Simulation summary

1. BaCaAl2O5 [Cm]: GGA-PBEsol volume of the unit cell (Z = 4) 445.4 Å³, volume per atom 12.37 Å³
2. beryllium copper tin selenide BeCu2SnSe4 [No. 82]: r2SCAN-L volume of the unit cell 349.0 Å³, number of atoms in the cell 16, volume per atom 21.81 Å³
3. intermetallic Nb3Mn8Al [No. 8]: r²SCAN volume of the unit cell (Z = 2) 342.7 Å³
4. yttrium gallium aluminum oxide YGa2AlO6 [No. 8]: SevenNet-0 (machine-learned potential) volume of the unit cell 239.3 Å³, number of atoms in the cell 20
5. Zn3Sn3Sb5P [No. 8]: GGA-PBEsol (remark: doubtful: it relaxed to a cell whose proportions differ from the given one's by over 8%) volume of the unit cell 699.9 Å³, number of formula units Z 2
6. intermetallic La2PdPtBi2 [No. 115]: HSE06 volume of the unit cell 164.8 Å³, number of formula units Z 1
7. Ge5S2Se2Te [No. 160]: GGA-PBEsol (remark: doubtful: it relaxed to a cell whose proportions differ from the given one's by over 8%) volume of the unit cell (hexagonal axes) 649.1 Å³, number of atoms in the cell 30
8. intermetallic Ag2CuIn4 [No. 12]: r²SCAN volume of the unit cell 295.7 Å³, number of atoms in the cell 14, volume per atom 21.12 Å³
9. theta-Al2Cu [No. 140]: SevenNet-0 (machine-learned potential) volume of the unit cell 177.3 Å³, number of formula units Z 4
10. cobalt manganese fluoride CoMnF4 [No. 10]: r2SCAN+U volume of the unit cell 220.3 Å³, number of atoms in the cell 18, volume per atom 12.24 Å³
11. Sr3LaRuZnO8 [No. 38]: r²SCAN volume of the unit cell 389.0 Å³, number of atoms in the cell 28
12. Co2Te3 [C2/m]: r2SCAN+rVV10 volume of the unit cell 411.4 Å³, number of formula units Z 4
13. palmierite-type strontium orthovanadate: GGA-PBEsol volume of the unit cell (hexagonal axes) 541.0 Å³, number of formula units Z 3
14. intermetallic La3Ru2Al3 [No. 12]: r²SCAN volume of the unit cell 381.9 Å³, number of atoms in the cell 16
15. SrGa2O4 [P21]: vdW-DF2 volume of the unit cell 439.4 Å³, number of formula units Z 4
16. RaAgPoF [No. 129]: GGA-PBEsol volume of the unit cell 210.3 Å³, number of atoms in the cell 8
17. CuCrO4 [I-4]: r2SCAN+U volume of the unit cell 168.7 Å³, number of atoms in the cell 12
18. B8 barium monoxide: rigid-ion Morse (force field) volume of the unit cell (4 atoms) 83.55 Å³, volume per atom 20.89 Å³
19. intermetallic TaNb2Cu6In3 [No. 65]: r²SCAN volume of the unit cell (24 atoms) 373.6 Å³
20. magnesium copper zinc selenide MgCuZn2Se4 [No. 121]: r2SCAN+SOC volume of the unit cell 368.1 Å³, number of atoms in the cell 16
21. WV4C5 [P-6m2]: optB86b-vdW volume of the unit cell (10 atoms) 94.77 Å³, volume per atom 9.476 Å³
22. sodium rhenium iodide Na2ReI6 [No. 162]: r2SCAN+rVV10 (remark: not the ground state) volume of the unit cell (9 atoms) 336.4 Å³
23. intermetallic NbMo2Pt2Al6 [No. 8]: GGA-PBEsol volume of the unit cell (Z = 2) 334.8 Å³
24. GdHf6NbO16 [P1]: r²SCAN volume of the unit cell 285.6 Å³, number of atoms in the cell 24